Simulation summary

r2SCAN+rVV10 predicts that HgCdSnGeAs₄ [I4̄, No. 82] has a net moment of 0.00 μB/formula unit.
r2SCAN gives L10 MnNi a total spin moment per formula unit of 0.00 μB.